First-principles data

Within r²SCAN+rVV10, the FeMn2(001) surface (space group No. 15) (9.8 Å thick layer) is found to have a WF of 5.08 eV.
InCrSe3 (space group P21/m) was studied in r²SCAN+rVV10, where its indium electric field gradient (Vzz) equals 19.1 ×10²¹ V/m², its quadrupole asymmetry parameter for indium equals 0.37, its size of the In NMR quadrupolar coupling CQ equals 357 MHz, its highest-frequency In NQR line equals 58.9 MHz, its chromium electric field gradient (Vzz) equals 0.56 ×10²¹ V/m² and its quadrupole asymmetry parameter for chromium equals 0.79.
the Bi2C3O9(111) surface (space group No. 199) (3 O termination above 3 O and 3 O and, on the other side, 3 O termination above 3 O and BiC3O3) was studied in r2SCAN, where its average surface energy of the two slab faces equals 0.35 J/m2, its filled surface-state level above Ev equals 0.27 eV, its depth of empty surface states below the conduction band minimum equals 0.17 eV and its mean surface stress (fxx + fyy)/2 (tension positive) equals 0.5 N/m.
Zn3Ba (space group No. 59) was studied in r2SCAN, where its nearest-neighbour Zn–Zn distance equals 2.58 Å and its closest Ba–Zn contact distance equals 3.45 Å.
Within r²SCAN+rVV10 shifted to the HSE06 gap, C7H15NO10Zn (space group No. 2) is found to have a direct absorption onset at α = 1 μm⁻¹ of 4.93 eV, a calculated absorption onset energy minus bandgap of 0.33 eV, a direct absorption onset at α = 10 μm⁻¹ of 5.02 eV, an α_dir(589 nm) of 0.00 per μm and a photovoltaic efficiency limit of a 0.5 μm film from direct optical transitions of 0.0 %.
O vacancy in Ba2MgSi2O7 (space group C2/c) (site 8f at 0.2 0.16 0.77) was studied in DD-RSH-CAM, where its ε(0/−1) − Ev equals 7.93 eV and its ε(−1/−2) − Ev equals 8.25 eV.
Ir2Co (space group No. 63) was studied in r2SCAN, where its volume scaling exponent of the magnetic moment equals 1.35 and its bulk modulus under hydrostatic loading equals 297 GPa.
Co5Eu (space group No. 191) was studied in r2SCAN, where its DOS at the Fermi level equals 0.88 per eV per atom.
Within rVV10, Ta6Te3S (space group Amm2) is found to have a lowest zone-center optical phonon frequency (negative if imaginary) of 51.20 cm⁻¹.
Within r2SCAN, PbO (space group P4/nmm) is found to have a formation energy per atom of -1.25 eV per atom. Experiment gives it a formation enthalpy of -219 kJ/mol (α, tetragonal).
Within r²SCAN with spin–orbit coupling, m-ZrO2 is found to have a SOC-induced valence-band spin splitting of 0.00 meV, a valence-band spin-splitting coefficient α of 0.00 eV Å, a spin-orbit-induced spin splitting in the conduction band of 0.00 meV and a conduction-band spin-splitting coefficient α of 0.00 eV Å.
Within r2SCAN, Ta2AgO6 (space group No. 12) is found to have an energy above hull (E_hull) of 77 meV atom⁻¹, a cohesion energy of 6.36 eV per atom, a theoretical density of 8.04 g/cm^3 and a formation energy with SOC of -2.376 eV per atom.